DFT results

Crystal; Symmetry; System; Method; Remark; Surface energy [J/m2]
Li2HgTl; P4/mmm; (101) surface; r2SCAN+rVV10; -; 0.74
Bi2 Ge1 Zr6; P-62m, no. 189; (10-10) face, 13.2 Å thick film; HISS; doubtful: it includes the strain energy of another functional's geometry; 1.47
La2Cu3Ga; Fmmm; (111) surface, ending in 2 Cu over 2 La; r²SCAN; -; 0.96
gamma2′-AuCd; -; (100) face; r²SCAN; -; 0.79
Na3LaCl6; R-3; (11-20) surface, 7.0 Å film; PET-OMAD-S (machine-learned potential); -; 0.08
LiScAl2; Fm-3m; (311) surface; r2SCAN+rVV10; -; 1.37
Ge2 Nb1 Ni1; P4/nmm, no. 129; (001) face; r²SCAN; -; 1.87
ThIrCu; Pnma; (102) surface; r²SCAN; -; 1.42